DFT results

tetragonal Ir₂Hf₂GeTe (space group P4̄m2) / r²SCAN with spin-orbit coupling / energy gap at the r²SCAN level with spin–orbit interaction 0.17 eV
rhombohedral AgK₂Sb (space group R3m) / r²SCAN with spin-orbit coupling / energy gap at the r²SCAN level with spin–orbit interaction 0.22 eV / topological bandgap Eg from r2SCAN 0.00 eV
rhombohedral SnBi₂Se₄ (space group R3m) / r²SCAN with spin-orbit coupling / energy gap at the r²SCAN level with spin–orbit interaction 0.22 eV / topological bandgap Eg from r2SCAN 0.22 eV